DFT results

MoCoNi2 (space group #47) | GGA-PBEsol (remark: not the ground state) | unit cell volume: 45.93 Å³ | number of formula units Z: 1